Calculated properties

[DFT (LDA)] TiOF [P4₁2₁2, no. 92]: net magnetic moment = 0.21 μB per atom
[r2SCAN+U] CdFeSn(PO₄)₃ [R3c, no. 161]: net magnetic moment = 0.00 μB per atom
[DFT-PBEsol] U₄ReOsAl₆ [P3̄m1, no. 164], uniaxial strain ∥ [0001]: +4.5%: net magnetic moment = 0.67 μB per atom
[DFT-PBEsol] Fe₃Ga [Pm3̄n, no. 223]: net magnetic moment = 1.59 μB per atom